According to PBEsol+DMFT, NiAl$_{6}$ (P-1) has a linear specific heat coefficient γ of 5.803 mJ/(mol K²).
At the PBEsol+DMFT level, CoCuSn4 (P4/mmm) shows a linear specific heat coefficient γ of 7.356 mJ/(mol K²).